Simulation summary

## AgInTe₂ (space group Pna2₁), positive charge carriers (holes)
HSE06 + spin-orbit coupling results
Seebeck coefficient (1e+18 cm⁻³ doping, 900 K): 561 uV/K
Seebeck coefficient (1e+19 cm⁻³ doping, 900 K): 406 uV/K
Seebeck coefficient (1e+20 cm⁻³ doping, 900 K): 218 uV/K
Seebeck coefficient (1e+21 cm⁻³ doping, 900 K): 69 uV/K